DFT results

KMgAs (#129)
functional: r²SCAN and r²SCAN+rVV10
static dielectric constant: 10.3